We ran Boltzmann equation in PET-OMat, on a structure that the potential relaxed and DFT didn't, with Be's mass set to 24.3 on beryllium chromite (Fd-3m) (temperature: 300, mass of: Be, mass: 24.3) and found that its direction-averaged lattice thermal conductivity κ_lat at 300 K from the phonon BTE with a machine learning potential and one element's atomic mass altered is 23.61 W/(m·K), its lattice thermal conductivity along the most conductive direction at 300 K from the Boltzmann transport equation (machine-learned potential, atomic mass of one element changed) is 23.61 W/(m·K), its lattice thermal conductivity along the least conductive direction at 300 K (BTE, machine-learned potential, atomic mass of one element changed) is 23.61 W/(m·K), its κ_lat anisotropy (max/min) at 300 K from the phonon BTE using an ML potential, with mass substitution on one element is 1.00, its directionally averaged lattice thermal conductivity of the isotopically pure crystal at 300 K from the Boltzmann transport equation using a machine-learned interatomic potential, with a modified mass for one element is 23.75 W/(m·K) and its MLIP-BTE average phonon linewidth normalized by frequency at 300 K with mass substitution on one element is 0.98 %.